Crystal & Space group & Method & Result \\
\hline
triclinic Au$_9$InBi$_2$ & P-1 & r²SCAN & resistivity times mean free path along worst axis 20.2 ×10⁻¹⁶ Ω m² \\
trigonal TaNb$_5$S$_6$ & P-31m & r²SCAN & density of states within about 0.4 eV of the Fermi level 0.593 states/eV per atom; highest zone-centre vibration of the computed cell 376.6 cm⁻¹; energy of mixing from NbS and TaS in the P63/mmc structure -2.036 meV/atom \\